Calculated properties

Within r²SCAN, Tl3Al2F9 (R-3c) is found to have a volume of the unit cell (hexagonal axes, 84 atoms) of 1296 Å³.
bcc potassium was studied in optB88-vdW, where its volume of the unit cell (2 atoms) equals 123.6 Å³.
Within r2SCAN+rVV10, Na3PbSe (R-3m) is found to have a volume of the unit cell (hexagonal axes) of 834.9 Å³, a number of atoms in the cell of 30 and a volume per atom of 27.83 Å³.
C15 NbCr2 (Fd-3m) was studied in OFR2, where its volume of the unit cell (24 atoms) equals 323.2 Å³.